Simulation summary

When monoclinic SbAs3Te6 [P21/m] is calculated with r²SCAN+rVV10, the total magnetic moment per formula unit is 0.00 μB.
When orthorhombic CuPtSbS3 [P212121] is calculated with r²SCAN+rVV10, the net magnetic moment is 0.00 μB per formula unit.
We ran DFT-r2SCAN on orthorhombic Si3O6N [Cmc21] and found that its total spin moment per formula unit is 0.00 μB.
When monoclinic Ti2Se2S [P21/m] is calculated with DFT-r2SCAN, the total spin moment is 0.00 μB/formula unit.
When tetragonal Ni6AlSi [P4/mmm] is calculated with OFR2, the total magnetic moment is 1.08 μB/formula unit.
When tetragonal MnNi5Al4 [P4/mmm] is calculated with DFT-r2SCAN, the total spin moment is 4.78 μB per formula unit.
When cubic Mn4Ru8SbAs3 [Pm-3m] is calculated with vdW-DF (remark: another spin order may be lower), the total magnetic moment is 15.94 μB per formula unit.
When triclinic Ag16Hg7PdGe8S32 [P1] is calculated with r²SCANh, the net moment per formula unit is 0.00 μB.